Calculated properties

Calculations on BeCd5Te6 [P3m1] with r²SCAN yield a cell volume V of 399.0 Å³ and a number of formula units Z of 1. Calculations on BTO (BaTiO$_{3}$) [Amm2] with SevenNet-0 (machine-learned potential) yield a volume of the conventional unit cell of 136.1 Å³, a number of formula units Z of 2 and a volume per atom of 13.61 Å³. With SevenNet-0 (machine-learned potential), we obtain for La$_{2}$Y$_{2}$Ge$_{2}$O [I4/mmm] a unit-cell volume of 346.3 Å³, a number of formula units Z of 2 and a volume per atom of 24.74 Å³. With r2SCAN+D3(BJ)-ATM, we obtain for K2LiAlH6 [Fm-3m] a cell volume of 459.5 Å³ and a number of formula units Z of 4. With r²SCAN, we obtain for thallium(I) orthovanadate (Tl$_{3}$VO$_{4}$) [P6$_{3}$] a unit cell volume of 344.0 Å³, a number of atoms in the cell of 16 and a volume per atom of 21.50 Å³. Calculations on the lithium vanadium oxide Li$_{3}$V$_{5}$O$_{10}$ [P$\bar{1}$] with r2SCAN+U yield a volume of the conventional unit cell of 181.3 Å³ and a number of formula units Z of 1. With r2SCAN+rVV10, we obtain for the zirconium tungsten selenide Zr$_{2}$WSe$_{7}$ [P1] a volume of the conventional unit cell (Z = 8) of 1956 Å³. With PET-OMat-S+D3(BJ) (machine-learned potential), we obtain for Sc$_{3}$BrCl$_{2}$I$_{6}$ [Cm] a unit-cell volume (24 atoms) of 969.5 Å³.